With HSE03, we obtain for Sc2Se (space group #129) (fixed Sc2S cell) a lowest zone-center optical phonon frequency (negative if imaginary) of 98.25 1/cm.

With r²SCAN+rVV10, we obtain for CsAuP2S7 (space group C2/c) a calculated min. direct gap of 1.77 eV and a calculated SOC-corrected band gap of 1.70 eV.

Calculations on CuPd2In (space group #225) with PET-OMAD-S (machine-learned potential) yield a mean atomic volume of 15.0 Å^3/atom.

Calculations on Mg2Ti3O8 (space group #186) with r2SCAN meta-GGA yield a mass density of 3.76 g/cc, an energy relative to competing phases of 48 meV/atom and a cohesive energy E_c of 6.31 eV atom⁻¹.

Calculations on ScTiNi (space group #189) with HSE06 hybrid DFT yield a density of states within about 0.2 eV of the Fermi energy of 0.441 states/eV per atom.

With r²SCAN+D4, we obtain for C4H5N3O2 (space group #1) (pressurized to 3 GPa) a calculated direct gap E_g,dir of 2.273 eV.

With r2SCAN meta-GGA, we obtain for CoFeTi4S8 (space group P-1) a calculated energy gap of 0.00 eV.

With PBEsol+SOC, we obtain for URh2Si2 (space group #139) (+1.2% isotropic strain within the (110) plane) a density of states within about 0.4 eV of the Fermi energy of 1.331 states/eV per atom, a highest spin moment of any atom of 1.311 μB and a max. abs. orbital moment on a single atom of 1.837 μB. Experimentally, unstrained URh2Si2 (ThCr2Si2 type, I4/mmm) has an ordered moment of 2 μB (for U).

With DFT (PBEsol), we obtain for Co2Ni2ZnSi5 (space group #164) a mass density of 6.11 g/cc, an energy relative to competing phases of 66 meV/atom and a D(E_F) of 0.25 per eV per atom.

With r2SCAN meta-GGA, we obtain for MgPtAu (space group #63) a mean atomic volume of 16.4 Å^3/atom.

With r2SCAN meta-GGA, we obtain for Ca4Ga3Sn (space group #25) a DOS at E_F of 0.51 per eV per atom.

With rVV10, we obtain for TaWS3Te (space group #156) (uniaxial strain ∥ [1-100]: +2%) a lowest zone-center optical phonon frequency (negative if imaginary) of 20.74 1/cm.

Calculations on Mg on Cu's site in La3CuSiSe7 (space group P63) (in the growth that favours it most) with r²SCAN+rVV10 with HSE06 band edges (remark: further charges may be stable) yield a midgap formation energy of 0.36 eV.

Calculations on Ni2RhZn3 (space group #65) with r2SCAN meta-GGA yield a mean atoms-in-molecules (AIM) basin volume for Ni of 12.1 Å³, a mean atoms-in-molecules (AIM) basin volume for Rh of 16.1 Å³ and a mean atoms-in-molecules (AIM) basin volume for Zn of 10.9 Å³.

With r2SCAN meta-GGA, we obtain for CeCrS3 (space group #62) (at a temperature of 600 K) a lattice contribution to the thermal conductivity along a within one grain of size 100 nm of 1.1 W/(m K), a grain-interior phonon thermal conductivity parallel to b at 100 nm grain size of 3.2 W/(m K) and a c-axis lattice thermal conductivity of a single 100 nm grain of 1.3 W/(m K).

With r²SCAN+U, we obtain for Ni2MnPtO8 (space group #10) a first moment of the normalized nickel partial phonon density of states of 295 1/cm, a first moment of the normalized manganese partial phonon density of states of 281 1/cm, a first moment of the normalized platinum partial phonon density of states of 195 1/cm and a first moment of the normalized oxygen partial phonon density of states of 450 1/cm.

Calculations on Sr4PdAg2 (space group #12) with r2SCAN meta-GGA yield a free-carrier plasma frequency of 2.93 eV, a Fermi-surface rms average of v_F of 5.25 ×10⁵ m/s, an interconnect figure of merit ρλ of 32.0 ×10⁻¹⁶ Ω m², an ω_p,min of 2.51 eV, a maximum Drude plasma frequency of 3.17 eV and a resistivity scaling figure of merit ρλ for the best axis of 28.3 ×10⁻¹⁶ Ω m².

Calculations on the (100) face of BaSc2Te4 (space group #62) with the study of adsorption in HSE06 (starting from r²SCAN's structures) yield an E_ads of H2O (HSE06) of -0.86 eV.

With r²SCAN with HSE06 band edges, we obtain for a native Pt interstitial in Li2Pt(IO3)6 (space group #143) (in equilibrium with the host's decomposition products) (remark: further charges may be stable) a charge-state +2 formation energy (E_F at the VB maximum) of 0.19 eV and a charge-state 0 formation energy (E_F at the VB maximum) of 4.79 eV.

With HSE06 hybrid DFT, we obtain for BaCoO2 (space group #152) a maximum magnitude of the atomic-sphere moment μ(Co) of 2.40 μB.

Calculations on O-site N in Y4Zr3O12 (space group #2) (2i Wyckoff site with reduced coordinates (0.17, 0.43, 0.57)) with HSE06 hybrid DFT yield a (3+/2+) triple donor level above the valence band of 1.57 eV and a (3+/2+) triple donor level below the conduction band of 4.26 eV.

With r²SCAN with HSE06 band edges, we obtain for a Co2Si contact to Si(100) an n-SBH of 0.535 eV and a p-SBH of 0.584 eV.

With HSE06+D3, we obtain for pretulite (scandium(III) phosphate) a calculated min. direct gap of 7.14 eV.

Calculations on LiCaP (space group #62) with r2SCAN meta-GGA yield a splitting of the top two valence bands of 0.02 eV.

Calculations on CaIr6Ga12 (space group #166) with r2SCAN meta-GGA yield a density of states at the Fermi level with spin-orbit coupling of 0.32 per eV per atom.

With r2SCAN meta-GGA, we obtain for CaB6O10 (calcium hexaborate) (space group #14) (at a temperature of 300 K) a κ_L along a of 1.5 W/(m K), a κ_ph ∥ b of 2.8 W/(m K) and a lattice part of the thermal conductivity along c of 1.8 W/(m K).

With r2SCAN meta-GGA, we obtain for GdY3O6 (space group #5) (at a temperature of 600 K) a median phonon MFP for thermal transport of 61 nm, a median group velocity v_g of the heat carriers of 3.1 km/s and a median phonon lifetime (heat-carrying modes) of 15 ps.

With r²SCAN+rVV10, we obtain for Mn2GeTaSe6 (space group #143) a mean atomic volume of 22.5 Å^3/atom.

Calculations on K4La3NpS8 (space group #166) with r²SCAN+rVV10 yield a magnetic polarization J of 0.10 T.

Calculations on KHg(CN)2Cl·H2O (space group #62) with r²SCAN+rVV10 yield an E_hull of 298 meV/atom, a cohesive energy E_c of 4.06 eV atom⁻¹, a mass density of 3.37 g/cc and a formation energy with SOC of -0.511 eV atom⁻¹. In the lab, it shows a density of 3.15 g/cm³.

Calculations on CsNpCl6 (space group #166) with r²SCAN+rVV10 yield a Np spin moment magnitude (with SOC) of 1.98 μB.

Calculations on ScZrTaO6 (space group P42nm) (-2.4% biaxial strain in the (001) plane) with DFT (PBEsol) yield a lowest zone-center optical phonon frequency (negative if imaginary) of 53.76 1/cm.